According to DFT-r2SCAN, silver tantalate (Pm-3m) has a unit cell volume (Z = 1) of 62.07 Å³.